First-principles data

Within the study of adsorption in HSE06+D4 (starting from r2SCAN's structures), the (001) surface plane of Pd4Sb (C2/m) is found to have a H* adsorption energy ΔE_ads (hybrid DFT, HSE06+D4) of -0.68 eV, a S* adsorption energy ΔE_ads (hybrid DFT, HSE06+D4) of -0.67 eV and a HSE06+D4 adsorption energy difference (H minus S) of -0.02 eV.
Within DFT (r2SCAN), face-centered cubic Tm is found to have an absorptive part of the interband relative permittivity at 0.5 eV of 32, an absorptive part of the interband relative permittivity at 0.75 eV of 29, an absorptive part of the interband relative permittivity at 1 eV of 24, an absorptive part of the interband relative permittivity at 1.25 eV of 24, an absorptive part of the interband relative permittivity at 1.5 eV of 21 and an absorptive part of the interband relative permittivity at 2 eV of 15.